Calculated properties

Crystal  Symmetry  System  Method  Remark  Result
AuInZrTe3  P21/m  -  r2SCAN+rVV10  -  single-crystal elastic constant C11 43.7 GPa; single-crystal elastic constant C12 19.8 GPa; single-crystal elastic constant C13 33.3 GPa; single-crystal elastic constant C22 72.2 GPa; single-crystal elastic constant C23 23.1 GPa; single-crystal elastic constant C33 54.0 GPa
Hf6ZnSb2  P-62m  -  r2SCAN  -  Hf 5d partial density of states at the Fermi level per eV per Hf atom 0.51; Zn 3d partial density of states at the Fermi level per eV per Zn atom 0.022; Sb 5s partial density of states at the Fermi level per eV per Sb atom 0.004; Sb 5p partial density of states at the Fermi level per eV per Sb atom 0.053
Sc4Ir3Al  P4/mmm  Mössbauer hyperfine parameters of 193Ir  r2SCAN  -  ⟨δ⟩ relative to Ir metal 1.29 mm/s
BaLaAgS3  Cmcm  electrons  HSE06 + spin-orbit coupling  -  Seebeck coefficient at 300 K and a carrier concentration of 1e+18 cm⁻³ -458 μV/K; Seebeck coefficient at 300 K and a carrier concentration of 1e+19 cm⁻³ -264 μV/K; Seebeck coefficient at 300 K and a carrier concentration of 1e+20 cm⁻³ -99 μV/K; Seebeck coefficient at 300 K and a carrier concentration of 1e+21 cm⁻³ -25 μV/K
Rh2PdZn3  P4/mmm  -  MACE-MPA-0 (machine-learned potential)  -  second-order elastic constant C44 89.22 GPa; Poisson's ratio from the Hill-averaged bulk and shear moduli 0.312; polycrystalline longitudinal sound velocity 4.830 km/s; speed of sound (shear waves, polycrystal) 2.523 km/s; elastic Debye temperature θD 348.5 K
Sc3Fe2Si3  Cmcm  -  r2SCAN  -  3d-projected electron count per Sc site in the occupied bands 1.9; occupied Sc 3d band center relative to the Fermi level -2.00 eV; 3d-projected electron count per Fe site in the occupied bands 6.9; occupied Fe 3d band center relative to the Fermi level -2.21 eV; 3p-projected electron count per Si site in the occupied bands 3.3; occupied Si 3p band center relative to the Fermi level -3.14 eV
GdPd2Au3  Imm2  -  r2SCAN  -  site-resolved magnetic moment (Gd) 7.05 Bohr magnetons; site-resolved magnetic moment (Pd) -0.03 Bohr magnetons
LaPd2  P6/mmm  -  r2SCAN  -  DOS(EF) 0.53 per eV per atom
Li2SiS3  Cmc21  -  r2SCAN  -  bulk modulus K 39 GPa
CaHf(PO4)2  C2/m  -  r2SCAN  -  ⟨q_Bader⟩(Ca) 1.70 e; ⟨q_Bader⟩(Hf) 2.83 e; ⟨q_Bader⟩(P) 3.89 e; ⟨q_Bader⟩(O) -1.54 e
Fe8Co  I4/mmm  -  r2SCAN  -  one-dimensional rms displacement of Fe atoms at 0 K 0.039 Å; one-dimensional rms displacement of Co atoms at 0 K 0.038 Å
CuZnVO4  R3  temperature: 300  r2SCAN+U  -  lattice thermal conductivity along the c axis at 300 K (BTE, r2SCAN+U) 1.26 W/(m K)
RbKAu2SeS  Amm2  biaxially strained by -0.5% in the (001) plane  SCAN+rVV10  -  elastic strain energy 0.182 meV/atom; mean in-plane stress σ∥ (positive = tensile) -0.164 GPa
Y2MnPt4Ga3  P-4m2  -  r2SCAN  -  modulus of the Mn atomic spin moment with SO coupling 3.90 Bohr magnetons
Be8Ge8BiP15  P1  (1-14) surface  r2SCAN  -  surface energy γ 0.99 J/m2
Sc5Mg4Ni  P4/mmm  -  r2SCAN  metallic, and in good metals electrons carry most of the heat  K/μ 1.93; longitudinal sound velocity vL 5.77 km/s; transverse wave speed cT 3.19 km/s; average speed of sound 3.56 km/s; TD 379 K; minimum lattice thermal conductivity 0.87 W/(m K)
PtIn6Ga2O8  Fm-3m  -  r2SCAN  -  Frohlich constant for electrons 0.472; stabilisation energy of the electron polaron 27 meV; polaron-renormalized electron effective mass 0.15 m0; Fröhlich α (holes) 3.29; E_bind of the hole polaron 199 meV; average LO phonon energy 58 meV
SrHfGeO5  C2/c  -  r2SCAN  -  calculated direct band gap with SOC 4.34 eV
Ir5ZnGa4  P4/mmm  -  r2SCAN  -  interband part of Im ε(ω) at a photon energy of 0.5 eV 30; interband part of Im ε(ω) at a photon energy of 0.75 eV 17; interband part of Im ε(ω) at a photon energy of 1 eV 22; interband part of Im ε(ω) at a photon energy of 1.25 eV 22; interband part of Im ε(ω) at a photon energy of 1.5 eV 20; interband part of Im ε(ω) at a photon energy of 2 eV 16
SrPdCuSn2  I-4m2  -  r2SCAN  -  principal component of the electric field gradient at the strontium site -0.72 ×10²¹ V/m²; Sr quadrupolar asymmetry parameter ηQ 0.00; magnitude of the Sr quadrupole coupling constant 5.32 MHz; highest-frequency Sr NQR line 0.887 MHz; principal component of the electric field gradient at the palladium site 1.02 ×10²¹ V/m²; Pd quadrupolar asymmetry parameter ηQ 0.00
Sr2MgS3  P-3m1  -  r2SCAN  -  electron band mass 0.45 m0
PdAl2  Fm-3m  biaxially strained by -1.5% in the (110) plane  r2SCAN-L  -  calculated band gap Eg 0.00 eV
ScRuSbO6  P42nm  calculated at 300 K  r2SCAN  -  ω at 50% κph accumulation (100 nm grains) 115 cm-1; ω at 90% κph accumulation (100 nm grains) 274 cm-1
C4H9Cl3Sn  P21/m  -  r2SCAN+rVV10  -  ⟨q_Bader⟩(Sn) 1.78 e; ⟨q_Bader⟩(C) -0.09 e; ⟨q_Bader⟩(H) 0.04 e; ⟨q_Bader⟩(Cl) -0.59 e
La2BiAs  R-3m  -  PET-OMAD-S (machine-learned potential)  -  lowest zone-center optical phonon frequency (negative if imaginary) 71.69 cm-1
SrCaSn  Pnma  Ca vacancy, at the allowed chemical potentials that minimize its formation energy  r2SCAN with HSE06 band edges  -  defect formation energy ΔHD,q (q = +2, EF = EV) 2.12 eV; defect formation energy ΔHD,q (q = 0, EF = EV) 1.99 eV; defect formation energy ΔHD,q (q = -1, EF = EV) 2.00 eV; defect formation energy ΔHD,q (q = -2, EF = EV) 2.05 eV
Li2CuVSe2S2  P2  -  r2SCAN  -  mean atomic volume 24.9 A^3/atom
Ca3Cu2Ag4  C2/m  -  r2SCAN  -  3d-projected electron count per Cu site in the occupied bands 9.9; occupied Cu 3d band center relative to the Fermi level -2.65 eV; 4d-projected electron count per Ag site in the occupied bands 9.9; occupied Ag 4d band center relative to the Fermi level -5.11 eV
two-layer PdSe2  -  -  r2SCAN+rVV10  this method failed a lab check: work of separation  work of separation 0.414 J/m2
CsHgRuCl6  P312  -  HSE06  -  largest magnitude of the magnetisation integrated over one Ru-centred atomic sphere 0.76 Bohr magnetons
KYZnCl6  P-31c  -  r2SCAN+rVV10  -  principal component of the electric field gradient at the potassium site -0.50 ×10²¹ V/m²; K quadrupolar asymmetry parameter ηQ 0.00; magnitude of the K quadrupole coupling constant 0.733 MHz; highest-frequency K NQR line 0.366 MHz; principal component of the electric field gradient at the yttrium site 1.73 ×10²¹ V/m²; Y quadrupolar asymmetry parameter ηQ 0.00
Zn4Ti5SiO16  Cm  -  r2SCANh  -  calculated smallest direct band-gap energy Eg,dir 3.52 eV; crystallographic density Dx 4.75 g/cm^3; decomposition energy (negative if stable) 88 meV/atom